Calculated properties

## Nb$_2$Mo$_3$ (space group R-3m)
r2SCAN+rVV10 results
volume of the conventional unit cell (hexagonal axes): 245.7 Å³
number of formula units Z: 3
volume per atom: 16.38 Å³

## wurtzite HgTe (space group P63mc)
r2SCAN+D3(BJ) results
conventional cell volume (4 atoms): 139.9 Å³

## GaAl$_2$BP$_4$ (space group Amm2)
MS0 results
unit cell volume (Z = 2): 290.4 Å³
volume per atom: 18.15 Å³

## KGaH$_4$P$_4$O$_{14}$ (space group P-1)
r2SCAN+rVV10 results
volume of the conventional unit cell: 264.5 Å³
number of formula units Z: 1

## TiFeCoSi (space group F-43m)
DFT-r2SCAN results
volume of the unit cell: 185.4 Å³
number of atoms in the cell: 16

## Au$_3$Pt (space group I4/mmm)
DFT-PBEsol results
unit cell volume: 131.7 Å³
number of formula units Z: 2

## 2H-CrS$_2$
DFT (LDA) results
volume of the conventional unit cell: 92.07 Å³
number of atoms in the cell: 6

## Fe$_5$Pt$_4$ (space group I4/mmm)
PET-OMat-S (machine-learned potential) results
volume of the unit cell: 226.5 Å³
number of formula units Z: 2

## SnGeSi2O8 (space group Pm)
rigid-ion Morse (force field) results
conventional cell volume: 113.5 Å³
number of formula units Z: 1

## Fe$_3$Co$_4$Ni$_5$ (space group Pmm2)
SevenNet-l3i5 (machine-learned potential) results
unit cell volume: 131.7 Å³
number of formula units Z: 1

## rock-salt PbTe (space group Fm-3m)
DFT-PBEsol results
volume of the conventional unit cell (8 atoms): 267.3 Å³
volume per atom: 33.41 Å³

## Li3YAs2 (space group P-3m1)
DFT-HSE06 results
cell volume V (Z = 1): 104.0 Å³
volume per atom: 17.34 Å³

## Zr$_3$Si$_5$C$_8$ (space group P3m1)
DFT-PBEsol results
volume of the unit cell: 198.6 Å³
number of atoms in the cell: 16

## GeSb2Se2Te2 (space group R3m)
rev-vdW-DF2 results
unit cell volume (hexagonal axes, 21 atoms): 598.1 Å³
volume per atom: 28.48 Å³

## Pd$_3$CoPtNi$_5$ (space group Pm)
EAM (force field) results
cell volume V (10 atoms): 125.4 Å³
volume per atom: 12.54 Å³

## orthorhombic MnCoSi
DFT-r2SCAN results
cell volume (12 atoms): 144.2 Å³

## TiTaMn$_4$ (space group P6$_3$mc)
DFT-PBEsol results
cell volume V (Z = 2): 149.0 Å³

## RbPtPb2 (space group Cmcm)
DFT-r2SCAN results
unit cell volume (16 atoms): 487.4 Å³

## WAs$_2$ (space group P-6m2)
MACE-MPA-0 (machine-learned potential) results
cell volume (Z = 1): 56.62 Å³
volume per atom: 18.87 Å³

## wurtzite AlAs (space group P63mc)
DFT-r2SCAN results
unit cell volume (4 atoms): 91.55 Å³

## cristobalite-type AlPO$_4$ (space group I-4)
DFT-PBEsol results
volume of the conventional unit cell (12 atoms): 189.2 Å³

## YAu2Ge2 (space group I4/mmm)
PET-OMat-S (machine-learned potential) results
unit-cell volume: 203.2 Å³
number of atoms in the cell: 10

## WMo$_{10}$ (space group C2/m)
DFT-r2SCAN results
unit cell volume (22 atoms): 344.5 Å³

## PbGeF8 (space group C2/m)
PET-MAD-S 1.6+D3(BJ) (machine-learned potential) results
cell volume (Z = 2): 259.2 Å³

## ordered Ga$_{0.5}$Al$_{0.5}$As$_{0.5}$Sb$_{0.5}$ (space group R3m)
DFT-PBE results
cell volume (hexagonal axes): 320.7 Å³
number of atoms in the cell: 12

## Be$_{15}$InGe$_{16}$P$_{32}$ (space group P-4)
DFT-HSE06 results
volume of the unit cell (64 atoms): 1132 Å³

## CdB$_2$GeO$_6$ (space group R-3)
SevenNet-0 (machine-learned potential) results
volume of the conventional unit cell (hexagonal axes): 303.5 Å³
number of formula units Z: 3

## Hf5CN4 (space group I4/m)
DFT-PBE results
conventional cell volume: 237.9 Å³
number of atoms in the cell: 20

## PbCl$_4$ (space group P2$_1$/m)
DFT-PBE results
volume of the conventional unit cell: 345.9 Å³
number of atoms in the cell: 10
volume per atom: 34.59 Å³

## Ca2ZnGe2 (space group C2/m)
DFT-r2SCAN results
cell volume V: 442.0 Å³
number of formula units Z: 4
volume per atom: 22.10 Å³

## TaPtS$_2$Te$_2$ (space group P2/m)
rev-vdW-DF2 results
cell volume: 138.4 Å³
number of formula units Z: 1

## K$_2$CoBr$_6$ (space group R-3m)
r2SCAN+U+rVV10 results
conventional cell volume (hexagonal axes): 764.4 Å³
number of atoms in the cell: 27
volume per atom: 28.31 Å³